First-principles data

YNiIn5 [P4/mmm] by DFT (r2SCAN) -> permittivity at 633 nm (ε1) -4.2, permittivity at 633 nm (ε2) 30
hexagonal Mn2InC [P63/mmc] by DFT (r2SCAN) -> shear modulus 90.6 GPa, Young's modulus 222 GPa, Poisson ratio 0.23, density 7.63 g/cm³, hydrostatic bulk modulus 136 GPa, universal anisotropy index 0.05
cubic RaF2 [Fm-3m] by DFT (r2SCAN) -> electron Frohlich coupling 3.77, electron polaron binding 155 meV, electron polaron mass 1.0 m_e, hole Frohlich coupling 11.6, mean longitudinal polar phonon 39 meV
cubic TaGe [P213] by isotropic Eliashberg theory in r2SCAN -> superconducting temperature by isotropic Eliashberg theory in r2SCAN 0.0 K
orthorhombic LuNiSn4(010) [Cmmm], a half-occupied layer of Sn termination above Ni by DFT (r2SCAN) -> work function 4.57 eV
orthorhombic CrFe2Pd6 [Fmmm] by r2SCAN with spin–orbit coupling -> magnetic hardness parameter 1.01, bound on the energy product 32 kJ/m³, spin magnetisation 0.40 T
monoclinic TbS2 [P21/c] by hybrid DFT (HSE06) -> undoped conductivity over relaxation time (best conducting, 600 K) 0.00048 ×10¹⁸ per Ω m s, undoped conductivity over relaxation time (best conducting, 900 K) 0.025 ×10¹⁸ per Ω m s, undoped conductivity over relaxation time (second, 600 K) 0.00032 ×10¹⁸ per Ω m s, undoped conductivity over relaxation time (second, 900 K) 0.017 ×10¹⁸ per Ω m s, undoped conductivity over relaxation time (third, 600 K) 0.00011 ×10¹⁸ per Ω m s, undoped conductivity over relaxation time (third, 900 K) 0.0054 ×10¹⁸ per Ω m s
monoclinic Pd3Sn2Te2 [P21/c], Mössbauer hyperfine parameters of 119Sn by DFT (r2SCAN) -> isomer shift against CaSnO3 or SnO2 (Sn) 2.32 mm/s, quadrupole splitting (Sn) -1.95 mm/s, field gradient Vzz (Sn) 23.1 ×10²¹ V/m², field gradient's asymmetry (Sn) 0.33
Ag3MnF8 [R-3] by r2SCAN+U -> magnetisation 0.14 T, spin polarisation at Fermi level 100 %
Zr2Ni2In [P4/mbm] by DFT (r2SCAN) -> elastic constant (C11) 215 GPa, elastic constant (C12) 105 GPa, elastic constant (C13) 101 GPa, elastic constant (C33) 208 GPa, elastic constant (C44) 68.3 GPa, elastic constant (C66) 74.4 GPa
MgPd2In [P4/mmm] by DFT (r2SCAN) -> plasma frequency 7.56 eV, rms Fermi velocity 10.1 ×10⁵ m/s, resistivity times mean free path 8.83 ×10⁻¹⁶ Ω m², lowest plasma frequency 7.19 eV, highest plasma frequency 7.75 eV, resistivity times mean free path along best axis 8.53 ×10⁻¹⁶ Ω m²
orthorhombic Li2MnBr4 [Cmmm] by r2SCAN+U -> mean on site force constant (Li) 17 N/m, mean on site force constant (Mn) 76 N/m, mean on site force constant (Br) 52 N/m
ScSi/ZnS(110) interface by DFT (r2SCAN) -> interface energy -1.14 J/m²
monoclinic La3Cu4In2 [C2/m] by DFT (r2SCAN) -> electrons per atom (filled shells, In 5s) 1.2, band centre from the Fermi level (filled shells, In 5s) -5.82 eV, electrons per atom (filled shells, In 5p) 2.5, band centre from the Fermi level (filled shells, In 5p) -2.04 eV
trigonal AuAgF6 [P312] by DFT-PBEsol (remark: doubtful) -> hole mass (harmonic mean over directions) 1.085 m_e
cubic ordered Ga0.75Al0.25P [P-43m], Si_Ga defect, optimal growth conditions for forming the defect by r2SCAN with HSE06 band edges (remark: further charges may be stable) -> formation energy with Fermi level in mid gap 0.16 eV
trigonal Pt8Ag [P-31m] by DFT (r2SCAN) -> nearest neighbours (Pt–Ag) 2.79 Å, nearest neighbours (Pt–Pt) 2.79 Å
hexagonal CoNb3Se8 [P-6m2] by r2SCAN+rVV10 -> volume 21.2 Å³/atom
α-GaN, Al_Ga-Ga_i pair by DFT (r2SCAN) (remark: the host may rearrange around Al_Ga–Ga_i(+1)) -> binding energy (positive if they attract) (Al_Ga(0) + Ga_i(+1) → Al_Ga–Ga_i(+1)) 0.06 eV
SbOCl [C2/m] by r2SCAN with spin–orbit coupling -> valence spin splitting 0.00 meV, valence spin splitting coefficient α 0.00 eV Å, conduction spin splitting 0.00 meV, conduction spin splitting coefficient α 0.00 eV Å
rhombohedral YCo12B6 [R-3m] by DFT (r2SCAN) -> mean on site force constant (Y) 73 N/m, mean on site force constant (Co) 230 N/m, mean on site force constant (B) 180 N/m
maricite-type AgMnVO4 by r2SCAN+U and HSE06 -> static dielectric constant 15.4
cubic BaCaAuAg [F-43m] by hybrid DFT (HSE06) -> calculated band gap 0.00 eV
K12SiTe3F10 [Im-3m] by hybrid DFT (HSE06) -> calculated least direct gap 3.46 eV, calculated band gap with spin-orbit coupling 3.25 eV, density 2.91 g/cm³, energy above competing phases 12 meV/atom
tetragonal ScHfInGa [P4mm] by DFT (r2SCAN) -> formation energy -0.47 eV/atom
MoCr5 [Cmmm] by DFT (r2SCAN) -> mean Bader basin volume (Mo) 16.9 Å³, mean Bader basin volume (Cr) 12.6 Å³
YAg2Ga2 [I4/mmm], on the lattice of YAg2Si2 by HSE12s -> calculated band gap 0.00 eV
monoclinic Y3Ag4Zn2 [C2/m] by DFT (r2SCAN) -> calculated band gap 0.00 eV
hexagonal ZnWN2 [P63mc] by DFT (r2SCAN) -> volume 10.6 Å³/atom
orthorhombic LuSBr [Pmmn], hole transport by r2SCAN with spin–orbit coupling -> Seebeck coefficient at 300 K (doping 1e+18 per cm³) 473 μV/K, Seebeck coefficient at 300 K (doping 1e+19 per cm³) 281 μV/K, Seebeck coefficient at 300 K (doping 1e+20 per cm³) 131 μV/K, Seebeck coefficient at 300 K (doping 1e+21 per cm³) 49 μV/K
monoclinic CeTiO4 [P2/c] by r2SCAN shifted to the HSE06 gap -> onset of direct absorption at 1 per μm 3.45 eV, calculated onset above band gap 0.18 eV, onset of direct absorption at 10 per μm 3.58 eV, direct absorption at 589 nm 0.00 per μm, efficiency of an ideal solar cell 0.5 μm thick by direct absorption 1.4 %
K3Ac3US8 [R-3m] by r2SCAN+rVV10 -> electrons per atom (filled shells, K 3p) 6.0, band centre from the valence band top (filled shells, K 3p) -13.81 eV, electrons per atom (filled shells, Ac 6d) 1.7, electrons per atom (filled shells, Ac 5f) 0.4, band centre from the valence band top (filled shells, Ac 5f) -2.94 eV, electrons per atom (filled shells, U 6d) 2.3